Simulation summary

[r2SCAN] Zn₂SnMgTe₄ (space group I-4): hole mass (harmonic mean over directions) = 0.611 m_e
[PBEsol] hawleyite (CdS), +3% shear strain between [110] and [001]: energy relative to the unstrained cell = 1.820 meV/atom, shear stress = 0.783 GPa
[PBEsol] Cu₂Sc (space group P6/mmm), on the lattice of ScZn2: resistivity times mean free path, ρλ (in the basal plane) = 7.984 10⁻¹⁶ Ω m², resistivity times mean free path, ρλ (along c) = 14.96 10⁻¹⁶ Ω m²
[r²SCAN+rVV10] K3OI (space group Pm-3m), at 300 K: cubic forces at classical thermal displacements percent of harmonic = 27, four phonon percent of heat carrying phonons scattering = 25, tunnelling percent of conductivity = 12
[r2SCAN] Au₃Co (space group Pm-3m), on the lattice of CoPt3 (remark: doubtful): spin polarisation near the Fermi level = -31.28 %
[r²SCAN+rVV10] CuPd(110) bonded to quartz-structured SiO₂(0001) (remark: this method failed a lab check: a work of adhesion's change between two substrates): work of separation = 0.390 J/m², work of adhesion (at most twice the metal's surface energy) = 0.386 J/m², contact angle = 143 degrees
[MS-B86bl] MoCoTa (space group P-4m2), 2 + 2 superlattice (remark: doubtful: it includes the strain energy of another functional's geometry): energy of formation = 0.03 eV/atom
[r2SCAN] TmEr₃Li₄S₈ (space group R-3m): electron mass (in the ab plane) = 0.46 m_e, electron mass (along c) = 0.58 m_e
[r2SCAN] Ga₂Ta (space group Cmcm): density = 11.08 g/cm³, cohesive energy = 4.78 eV/atom, states at Fermi level = 0.316 per eV per atom
[r2SCAN] AlMn₄W (space group F-43m), molybdenum substitutional on manganese, 1 in 16 (remark: doubtful: it includes the strain energy of another functional's geometry): substitution energy = 0.27 eV
[r²SCAN+rVV10] SnAu₂CaS₄ (space group I222): gap slope with pressure = -172 meV/GPa, calculated gap slope with log volume = 4.69 eV, calculated least direct gap slope with log volume = 3.69 eV, hydrostatic bulk modulus = 27.2 GPa
[r2SCAN] Ga₂Au₆Cu(10-11) (space group P-62m), slab: large: adsorption energy of H by r2SCAN = 0.03 eV, adsorption energy of CO by r2SCAN = -0.81 eV, adsorption energy of H less that of CO by r2SCAN = 0.84 eV